Computed values

* BST50 (space group R3m): DFT-PBEsol cell volume V (hexagonal axes) 367.9 Å³, number of atoms in the cell 30